First-principles data

1. Rb2Mg5As4 (Cmcm), Cu on Mg's site, site 8g at 0.14 0.37 0.25: r2SCAN+rVV10 with HSE06 band edges (remark: further charges may be stable) E_ZPL (electron capture, initial charge 0) 1.33 eV, dFC (electron capture, initial charge state 0) 0.23 eV, average phonon energy for electron capture in charge state 0 28 meV, lower bound to the Huang-Rhys S factor for electron capture at a centre in charge state 0 8.2, classical CC-diagram barrier to nonradiative electron trapping by a defect of charge 0 1.28 eV, luminescence band maximum for radiative capture of an electron by the defect with charge 0 1.10 eV
2. arsenic triselenide (P-1, no. 2), As-on-Se antisite defect, atomic position 2i: 0.23, 0.38, 0.24: r2SCAN+rVV10 with HSE06 band edges E_ZPL (electron capture, initial charge 0) 1.01 eV, dFC (electron capture, initial charge state 0) 0.25 eV, average phonon energy for electron capture in charge state 0 14 meV, lower bound to the Huang-Rhys S factor for electron capture at a centre in charge state 0 18.1, classical CC-diagram barrier to nonradiative electron trapping by a defect of charge 0 0.56 eV, luminescence band maximum for radiative capture of an electron by the defect with charge 0 0.75 eV
3. normal spinel magnesium orthotitanate, Al atom occupying a Ti lattice site: r2SCAN with HSE06 band edges (remark: further charges may be stable) E_ZPL (electron capture, initial charge 0) 4.43 eV, dFC (electron capture, initial charge state 0) 1.33 eV, average phonon energy for electron capture in charge state 0 63 meV, lower bound to the Huang-Rhys S factor for electron capture at a centre in charge state 0 21.2, classical CC-diagram barrier to nonradiative electron trapping by a defect of charge 0 1.81 eV, luminescence band maximum for radiative capture of an electron by the defect with charge 0 3.10 eV
4. K2AgSb3O9 (Pn-3, no. 201), O vacancy defect, 12f (0.61, 0.25, 0.25): r2SCAN with HSE06 band edges (remark: further charges may be stable) zero-phonon line for hole capture in charge state +1 1.49 eV, structural relaxation energy after a defect of charge +1 captures a hole 1.19 eV, average phonon energy for hole capture in charge state +1 43 meV, lower bound on the electron–phonon coupling strength (Huang–Rhys S) for hole capture at defect charge +1 27.6, crossing-point barrier for nonradiative multiphonon hole capture by the center in charge state +1 0.02 eV
5. Ca2LaNbO6 (R3, no. 146), Eu atom occupying a Ca lattice site, crystallographic site 3a located at 0, 0, 0: r2SCAN with HSE06 band edges zero-phonon line for hole capture in charge state 0 3.16 eV, structural relaxation energy after a defect of charge 0 captures a hole 0.82 eV, average phonon energy for hole capture in charge state 0 58 meV, lower bound on the electron–phonon coupling strength (Huang–Rhys S) for hole capture at defect charge 0 14.3, crossing-point barrier for nonradiative multiphonon hole capture by the center in charge state 0 1.66 eV, emission maximum assuming radiative hole capture by a center of charge 0 2.33 eV
6. SrSnV2O8 (C2/c, no. 15), Sr vacancy defect: r2SCAN with HSE06 band edges (remark: further charges may be stable) E_ZPL (electron capture, initial charge -1) 3.23 eV, dFC (electron capture, initial charge state -1) 0.83 eV, average phonon energy for electron capture in charge state -1 79 meV, lower bound to the Huang-Rhys S factor for electron capture at a centre in charge state -1 10.5, classical CC-diagram barrier to nonradiative electron trapping by a defect of charge -1 1.73 eV, luminescence band maximum for radiative capture of an electron by the defect with charge -1 2.40 eV
7. Cd4ZnS5 (R3m, no. 160), Cr atom occupying a Zn lattice site: r2SCAN with HSE06 band edges (remark: further charges may be stable) E_ZPL (electron capture, initial charge +1) 1.26 eV, dFC (electron capture, initial charge state +1) 0.47 eV, average phonon energy for electron capture in charge state +1 30 meV, lower bound to the Huang-Rhys S factor for electron capture at a centre in charge state +1 15.9, classical CC-diagram barrier to nonradiative electron trapping by a defect of charge +1 0.32 eV, luminescence band maximum for radiative capture of an electron by the defect with charge +1 0.78 eV
8. Ag2AlBSe4 (I-4, no. 82), Si atom occupying an Al lattice site: r2SCAN with HSE06 band edges zero-phonon line for hole capture in charge state -1 1.48 eV, structural relaxation energy after a defect of charge -1 captures a hole 0.56 eV, emission maximum assuming radiative hole capture by a center of charge -1 0.92 eV, PL FWHM (300 K, hole capture, initial charge -1) 0.41 eV
9. Hf3O3N2 (Cm, no. 8), O vacancy defect, crystallographic site 2a located at 0.81, 0, 0.32: r2SCAN with HSE06 band edges (remark: further charges may be stable) E_ZPL (electron capture, initial charge +2) 2.32 eV, dFC (electron capture, initial charge state +2) 0.91 eV, average phonon energy for electron capture in charge state +2 47 meV, lower bound to the Huang-Rhys S factor for electron capture at a centre in charge state +2 19.4, classical CC-diagram barrier to nonradiative electron trapping by a defect of charge +2 0.55 eV, luminescence band maximum for radiative capture of an electron by the defect with charge +2 1.41 eV
10. calcium metavanadate (C2/m, no. 12), vanadium-on-Ca antisite defect: r2SCAN with HSE06 band edges E_ZPL (electron capture, initial charge +2) 2.43 eV, dFC (electron capture, initial charge state +2) 0.50 eV, average phonon energy for electron capture in charge state +2 78 meV, lower bound to the Huang-Rhys S factor for electron capture at a centre in charge state +2 6.4, classical CC-diagram barrier to nonradiative electron trapping by a defect of charge +2 1.87 eV, luminescence band maximum for radiative capture of an electron by the defect with charge +2 1.93 eV
11. Ti(SeO3)2 (P21/c), N on O's site, site 4e at 0.26 0.16 0.17: r2SCAN with HSE06 band edges (remark: further charges may be stable) E_ZPL (electron capture, initial charge 0) 2.34 eV, dFC (electron capture, initial charge state 0) 1.19 eV, average phonon energy for electron capture in charge state 0 60 meV, lower bound to the Huang-Rhys S factor for electron capture at a centre in charge state 0 19.9, classical CC-diagram barrier to nonradiative electron trapping by a defect of charge 0 0.28 eV, luminescence band maximum for radiative capture of an electron by the defect with charge 0 1.15 eV
12. HfGeO4 (I41/a), interstitial O: HSE06 E_ZPL (electron capture, initial charge +1) 5.28 eV, dFC (electron capture, initial charge state +1) 1.53 eV, luminescence band maximum for radiative capture of an electron by the defect with charge +1 3.75 eV, emission FWHM at room temperature for electron capture in charge state +1 0.88 eV
13. corundum (alumina), Fe at an interstitial site: HSE06 E_ZPL (electron capture, initial charge +3) 6.33 eV, dFC (electron capture, initial charge state +3) 1.22 eV, average phonon energy for electron capture in charge state +3 92 meV, lower bound to the Huang-Rhys S factor for electron capture at a centre in charge state +3 13.2, classical CC-diagram barrier to nonradiative electron trapping by a defect of charge +3 5.37 eV, luminescence band maximum for radiative capture of an electron by the defect with charge +3 5.11 eV
14. Sr2ZnS3 (Pnma, no. 62), S vacancy defect, Wyckoff position 4c at (0.37, 0.25, 0.57): r2SCAN with HSE06 band edges (remark: further charges may be stable) zero-phonon line for hole capture in charge state +1 1.76 eV, structural relaxation energy after a defect of charge +1 captures a hole 1.14 eV, average phonon energy for hole capture in charge state +1 21 meV, lower bound on the electron–phonon coupling strength (Huang–Rhys S) for hole capture at defect charge +1 53.7, crossing-point barrier for nonradiative multiphonon hole capture by the center in charge state +1 0.09 eV, emission maximum assuming radiative hole capture by a center of charge +1 0.62 eV
15. La3CuGeSe7 (P63, no. 173), Ge vacancy defect: r2SCAN+rVV10 with HSE06 band edges zero-phonon line for hole capture in charge state -1 1.29 eV, structural relaxation energy after a defect of charge -1 captures a hole 0.62 eV, emission maximum assuming radiative hole capture by a center of charge -1 0.67 eV, PL FWHM (300 K, hole capture, initial charge -1) 0.42 eV
16. cubic scandium oxide, O vacancy defect: DD-RSH-CAM zero-phonon line for hole capture in charge state +1 4.16 eV, structural relaxation energy after a defect of charge +1 captures a hole 1.23 eV, average phonon energy for hole capture in charge state +1 61 meV, lower bound on the electron–phonon coupling strength (Huang–Rhys S) for hole capture at defect charge +1 20.1, crossing-point barrier for nonradiative multiphonon hole capture by the center in charge state +1 1.75 eV, emission maximum assuming radiative hole capture by a center of charge +1 2.93 eV
17. anatase titanium dioxide, Br atom occupying an O lattice site: DD-RSH-CAM (remark: further charges may be stable) zero-phonon line for hole capture in charge state 0 4.10 eV, structural relaxation energy after a defect of charge 0 captures a hole 0.94 eV, average phonon energy for hole capture in charge state 0 92 meV, lower bound on the electron–phonon coupling strength (Huang–Rhys S) for hole capture at defect charge 0 10.2, emission maximum assuming radiative hole capture by a center of charge 0 3.16 eV
18. Zn2SnSe4 (I-4), N on Se's site: r2SCAN+rVV10 with HSE06 band edges (remark: further charges may be stable) E_ZPL (electron capture, initial charge 0) 1.07 eV, dFC (electron capture, initial charge state 0) 0.33 eV, average phonon energy for electron capture in charge state 0 29 meV, lower bound to the Huang-Rhys S factor for electron capture at a centre in charge state 0 11.4, classical CC-diagram barrier to nonradiative electron trapping by a defect of charge 0 0.42 eV, luminescence band maximum for radiative capture of an electron by the defect with charge 0 0.74 eV
19. Bi3B5O12 (Pnma, no. 62), Bi vacancy defect, Wyckoff position 4c at (0.04, 0.25, 0.19): r2SCAN+rVV10 with HSE06 band edges E_ZPL (electron capture, initial charge -2) 3.42 eV, dFC (electron capture, initial charge state -2) 1.37 eV, average phonon energy for electron capture in charge state -2 73 meV, lower bound to the Huang-Rhys S factor for electron capture at a centre in charge state -2 18.8, classical CC-diagram barrier to nonradiative electron trapping by a defect of charge -2 0.77 eV, luminescence band maximum for radiative capture of an electron by the defect with charge -2 2.05 eV
20. tetragonal lanthanum oxyfluoride (P4/nmm, no. 129), O vacancy defect: r2SCAN with HSE06 band edges (remark: further charges may be stable) zero-phonon line for hole capture in charge state +1 3.56 eV, average phonon energy for hole capture in charge state +1 40 meV, emission maximum assuming radiative hole capture by a center of charge +1 2.29 eV
21. copper(I) tetrabromoaluminate (P-42c, no. 112), Si atom occupying an Al lattice site: r2SCAN+rVV10 with HSE06 band edges zero-phonon line for hole capture in charge state 0 2.13 eV, structural relaxation energy after a defect of charge 0 captures a hole 1.03 eV, average phonon energy for hole capture in charge state 0 16 meV, lower bound on the electron–phonon coupling strength (Huang–Rhys S) for hole capture at defect charge 0 64.4, crossing-point barrier for nonradiative multiphonon hole capture by the center in charge state 0 0.29 eV, emission maximum assuming radiative hole capture by a center of charge 0 1.10 eV
22. molybdenite (molybdenum disulfide) (P63/mmc, no. 194), Mo self-interstitial: HSE06 zero-phonon line for hole capture in charge state +1 0.82 eV, structural relaxation energy after a defect of charge +1 captures a hole 0.05 eV, emission maximum assuming radiative hole capture by a center of charge +1 0.77 eV, PL FWHM (300 K, hole capture, initial charge +1) 0.12 eV
23. lutetium stannate (Fd-3m, no. 227), Zr atom occupying a Lu lattice site: r2SCAN with HSE06 band edges zero-phonon line for hole capture in charge state 0 4.05 eV, structural relaxation energy after a defect of charge 0 captures a hole 0.92 eV, average phonon energy for hole capture in charge state 0 64 meV, lower bound on the electron–phonon coupling strength (Huang–Rhys S) for hole capture at defect charge 0 14.4, crossing-point barrier for nonradiative multiphonon hole capture by the center in charge state 0 2.67 eV, emission maximum assuming radiative hole capture by a center of charge 0 3.13 eV
24. BaAg2MgV2O8 (P-3, no. 147), N atom occupying an O lattice site, on the 6g position, fractional coordinates 0.09, 0.33, 0.68: r2SCAN with HSE06 band edges E_ZPL (electron capture, initial charge 0) 2.76 eV, dFC (electron capture, initial charge state 0) 0.75 eV, average phonon energy for electron capture in charge state 0 61 meV, luminescence band maximum for radiative capture of an electron by the defect with charge 0 2.01 eV, emission FWHM at room temperature for electron capture in charge state 0 0.55 eV